formula, symmetry, method, remark, result
RhNiCu, P4mm, HISS, another spin order may be lower, magnetic moment 2.22 μB per formula unit
beta-pyrochlore RbOs₂O₆, -, BEEF-vdW, -, magnetic moment 0.00 μB/formula unit
L12 Ni3Fe, Pm-3m, revTPSS, -, total magnetic moment per formula unit 4.86 μB
Th(CO₃)(TeO₃), #14, r2SCAN, -, total spin moment 0.00 μB/formula unit
MnPd₃Cu₄, #71, r2SCAN, -, magnetic moment per formula unit 0.00 μB
FePt₂Ni, #119, LDA, another spin order may be lower, net moment per formula unit 4.14 μB
VCu2Al, Fm-3m, LDA (VWN), another spin order may be lower, magnetic moment 1.21 μB per formula unit
MgCr3VSe8, R3m, HSE06, another spin order may be lower, magnetic moment 9.00 μB per formula unit
Co₄IrPd₄, #12, r2SCAN, -, magnetic moment per formula unit 10.45 μB
Pb2CdO2Br2, C2/m, r2SCAN+rVV10, -, net magnetic moment 0.00 μB/formula unit
AcCo₂Al₉, #191, r2SCAN, -, total magnetic moment per formula unit 0.00 μB
Y₆PtIn₂, #189, r2SCAN, -, magnetic moment 2.96 μB per formula unit
LiGd2FeO6, P21/c, PBE, -, magnetic moment 0.00 μB per formula unit
SrBiMgSbO6, R3, r2SCAN+rVV10, -, total spin moment 0.00 μB per formula unit
ScOsO₄, #13, r2SCAN, -, total magnetic moment per formula unit 0.00 μB
CaPo, Fm-3m, HSE06, -, total magnetic moment 0.00 μB/formula unit